## CsEr2Ag3Te5 (space group #63), T = 300 K
r2SCAN+rVV10 results
size of cubic forces relative to harmonic forces in per cent for classical thermal motion: 25
Γ_4ph as a percentage of Γ_total for heat-carrying phonons: 14
percentage contribution of tunneling to thermal conductivity: 25

## AlH3 (space group R-3c), at 600 K
DFT (r2SCAN) results
size of cubic forces relative to harmonic forces in per cent for classical thermal motion: 27
Γ_4ph as a percentage of Γ_total for heat-carrying phonons: 12
percentage contribution of tunneling to thermal conductivity: 3

## TiFeRuGe (space group #216), T = 600 K
DFT (r2SCAN) results
size of cubic forces relative to harmonic forces in per cent for classical thermal motion: 15
Γ_4ph as a percentage of Γ_total for heat-carrying phonons: 14
percentage contribution of tunneling to thermal conductivity: 1

## orthorhombic Cu2GeSe3 (space group #44), T = 300 K
DFT (r2SCAN) results
size of cubic forces relative to harmonic forces in per cent for classical thermal motion: 23
Γ_4ph as a percentage of Γ_total for heat-carrying phonons: 12
percentage contribution of tunneling to thermal conductivity: 2

## CoCr(BO3)2 (space group #148), T = 600 K
r2SCAN+U results
size of cubic forces relative to harmonic forces in per cent for classical thermal motion: 16
Γ_4ph as a percentage of Γ_total for heat-carrying phonons: 5
percentage contribution of tunneling to thermal conductivity: 3

## TaOBr3 (space group #12), T = 300 K
r2SCAN+rVV10 results
size of cubic forces relative to harmonic forces in per cent for classical thermal motion: 17
Γ_4ph as a percentage of Γ_total for heat-carrying phonons: 13
percentage contribution of tunneling to thermal conductivity: 3

## Mg2InCr3S8 (space group #166), T = 600 K
DFT (r2SCAN) results
size of cubic forces relative to harmonic forces in per cent for classical thermal motion: 24
Γ_4ph as a percentage of Γ_total for heat-carrying phonons: 9
percentage contribution of tunneling to thermal conductivity: 6

## high-BaSi2O5, T = 300 K
DFT (r2SCAN) results
size of cubic forces relative to harmonic forces in per cent for classical thermal motion: 14

## CuFeF6 (space group #148), T = 300 K
r2SCAN+U results
size of cubic forces relative to harmonic forces in per cent for classical thermal motion: 19
Γ_4ph as a percentage of Γ_total for heat-carrying phonons: 8
percentage contribution of tunneling to thermal conductivity: 4

## Sr2MnGaO5 (space group #46), T = 300 K
r2SCAN+U results
size of cubic forces relative to harmonic forces in per cent for classical thermal motion: 17
Γ_4ph as a percentage of Γ_total for heat-carrying phonons: 13
percentage contribution of tunneling to thermal conductivity: 14

## Bi2NiPtO6 (space group #146), T = 300 K
r2SCAN+U results
size of cubic forces relative to harmonic forces in per cent for classical thermal motion: 15
Γ_4ph as a percentage of Γ_total for heat-carrying phonons: 5
percentage contribution of tunneling to thermal conductivity: 7

## Zn2CrN3 (space group #36), T = 300 K
DFT (r2SCAN) results
size of cubic forces relative to harmonic forces in per cent for classical thermal motion: 18
Γ_4ph as a percentage of Γ_total for heat-carrying phonons: 7
percentage contribution of tunneling to thermal conductivity: 1

## Ba3Ta2VO9 (space group #164), T = 600 K
r2SCAN+U results
size of cubic forces relative to harmonic forces in per cent for classical thermal motion: 20
Γ_4ph as a percentage of Γ_total for heat-carrying phonons: 10
percentage contribution of tunneling to thermal conductivity: 14

## Ga4TiO8 (space group #12), T = 600 K
DFT (r2SCAN) results
size of cubic forces relative to harmonic forces in per cent for classical thermal motion: 21
Γ_4ph as a percentage of Γ_total for heat-carrying phonons: 17
percentage contribution of tunneling to thermal conductivity: 17

## Sr2PdF6 (space group #64), T = 300 K
DFT (r2SCAN) results
size of cubic forces relative to harmonic forces in per cent for classical thermal motion: 21
Γ_4ph as a percentage of Γ_total for heat-carrying phonons: 14
percentage contribution of tunneling to thermal conductivity: 10

## spinel MnSc2S4, T = 300 K
DFT (r2SCAN) results
size of cubic forces relative to harmonic forces in per cent for classical thermal motion: 19
Γ_4ph as a percentage of Γ_total for heat-carrying phonons: 6
percentage contribution of tunneling to thermal conductivity: 4

## ordered Sr0.5Ca0.5CO3 (space group #26), T = 300 K
DFT (r2SCAN) results
size of cubic forces relative to harmonic forces in per cent for classical thermal motion: 13

## AgZnCrF6 (space group #163), T = 300 K
r2SCAN+U results
size of cubic forces relative to harmonic forces in per cent for classical thermal motion: 20
Γ_4ph as a percentage of Γ_total for heat-carrying phonons: 17
percentage contribution of tunneling to thermal conductivity: 20

## ordered Sr0.5Ca0.5F2 (space group #123), T = 300 K
DFT (r2SCAN) results
size of cubic forces relative to harmonic forces in per cent for classical thermal motion: 20
Γ_4ph as a percentage of Γ_total for heat-carrying phonons: 10
percentage contribution of tunneling to thermal conductivity: 6

## Er2Be2GeO7 (space group P-421m), at 600 K
DFT (r2SCAN) results
size of cubic forces relative to harmonic forces in per cent for classical thermal motion: 21
Γ_4ph as a percentage of Γ_total for heat-carrying phonons: 16
percentage contribution of tunneling to thermal conductivity: 28

## KSmP2S6 (space group #4), T = 300 K
DFT (r2SCAN) results
size of cubic forces relative to harmonic forces in per cent for classical thermal motion: 17
Γ_4ph as a percentage of Γ_total for heat-carrying phonons: 8
percentage contribution of tunneling to thermal conductivity: 11

## Ce2(CN2)NCl (space group #65), T = 600 K
DFT (r2SCAN) results
size of cubic forces relative to harmonic forces in per cent for classical thermal motion: 23

## Ca3PtO6 (space group #148), T = 600 K
DFT (r2SCAN) results
size of cubic forces relative to harmonic forces in per cent for classical thermal motion: 22
Γ_4ph as a percentage of Γ_total for heat-carrying phonons: 6
percentage contribution of tunneling to thermal conductivity: 15